Computed values

Within the study of a defect (r2SCAN+rVV10, against HSE06's band edges), interstitial H in K3Na2In4I9 (Immm) is found to have an E_form (mid-gap Fermi level, growth conditions favoring the defect) of 1.67 eV.
Within the study of a defect (r2SCAN+rVV10, against HSE06's band edges), the hydrogen interstitial (H_i) in carbon subsulfide (Cmce) is found to have an E_form (mid-gap Fermi level, growth conditions favoring the defect) of 1.56 eV.
Within the study of a defect (r2SCAN, against HSE06's band edges), the chlorine interstitial (Cl_i) in Cu2CdSiS4 (Pmn21) is found to have an E_form (mid-gap Fermi level, growth conditions favoring the defect) of 3.33 eV and an interstitial E_f at EF = Eg/2 (elemental chemical potential) of 1.86 eV.
A magnesium substitutional on indium (MgIn) in ZnIn4P4S (R3m) was studied in the study of a defect (r2SCAN+rVV10, against HSE06's band edges), where its E_form (mid-gap Fermi level, growth conditions favoring the defect) equals 0.49 eV.
Within the study of a defect (r2SCAN+rVV10, against HSE06's band edges), P on S's site in Li3AgZn2In2Al2S10 (P1) is found to have an E_form (mid-gap Fermi level, growth conditions favoring the defect) of 2.52 eV.
A tellurium vacancy (VTe) in K3HgInTeS3 (P21/c) was studied in the study of a defect (r2SCAN, against HSE06's band edges), where its E_form (mid-gap Fermi level, growth conditions favoring the defect) equals 0.72 eV.
Within the study of a defect (r2SCAN, against HSE06's band edges, with one trapped carrier's self-interaction removed), a fluorine substitutional on oxygen (FO) in ordered Ba0.25Sr0.75TiO3 (I4mm) is found to have an E_form (mid-gap Fermi level, growth conditions favoring the defect) of -1.51 eV.
A silver substitutional on magnesium (AgMg) in Bi2Mg4O9 (P-3c1) was studied in the study of a defect (r2SCAN, against HSE06's band edges), where its E_form (mid-gap Fermi level, growth conditions favoring the defect) equals 0.51 eV.